Gd2CoSi2 (C2/m) by PBE+U → cell volume (Z = 4) 389.6 Å³
KAsSe2 (Cc) by rVV10 → unit cell volume (Z = 8) 989.4 Å³
cubic LaFeO3 by AM05 → unit cell volume 55.23 Å³, number of formula units Z 1
CsFe6Co14As6 (P-3m1) by r²SCAN → unit cell volume (27 atoms) 378.3 Å³
Ca2S3O3 (C2) by r²SCAN → unit cell volume (Z = 2) 278.0 Å³
HfZrRe2Si2 (Pm) by optB86b-vdW → unit cell volume 285.7 Å³, number of formula units Z 3
In2Zr2Se3S3 (Pm) by BEEF-vdW → conventional cell volume 272.8 Å³, number of formula units Z 1
NdMnO3 (Pnma) by r²SCAN+U → cell volume V (Z = 4) 241.6 Å³
ordered BaSi0.25Ge1.75 (R3) by PET-OMAD-S (machine-learned potential) → volume of the unit cell (hexagonal axes, 36 atoms) 966.7 Å³, volume per atom 26.85 Å³
Sc3RuPt2 (C2/m) by HSE → unit-cell volume (12 atoms) 204.5 Å³
V4Co2O9F3 (C2) by PBE+U → cell volume V (Z = 2) 398.5 Å³
PbFeGe3O7(OH)2·H2O (P21/m) by r²SCAN+U → cell volume (Z = 2) 403.2 Å³
HfAsTe (Immm) by r²SCAN → cell volume V (12 atoms) 281.5 Å³
Mo3Ru3Co2 (Pmm2) by MACE-MPA-0 (machine-learned potential) → unit cell volume 110.9 Å³, number of formula units Z 1, volume per atom 13.86 Å³
NbNiPd (I4mm) by r²SCAN+rVV10 → unit cell volume (Z = 2) 86.11 Å³
Ti4CrWGa4 (P4/m) by PET-OMat-S (machine-learned potential) → unit-cell volume 157.6 Å³, number of formula units Z 1
PdPtSn4 (P4/mmm) by r²SCAN → unit cell volume (6 atoms) 135.8 Å³
Na2CuNiCl6 (P2_1/c) by r²SCAN+rVV10 → unit cell volume (Z = 2) 392.6 Å³
B20 CoSi (P2_13) by rVV10 → unit cell volume 88.16 Å³, number of atoms in the cell 8
Zr2GeAsTe2 (P-4m2) by r²SCAN+rVV10 → cell volume (Z = 1) 142.1 Å³, volume per atom 23.68 Å³
Y4RhTe3 (P2/c) by r²SCAN+rVV10 → conventional cell volume (16 atoms) 453.1 Å³, volume per atom 28.32 Å³
Ta5NbMo6 (Immm) by r²SCAN → cell volume 399.3 Å³, number of formula units Z 2
KSbO2 (C2/c) by r²SCAN → volume of the conventional unit cell 300.2 Å³, number of atoms in the cell 16
V2Be3Si (R-3m) by r²SCAN → unit cell volume (hexagonal axes, Z = 3) 182.7 Å³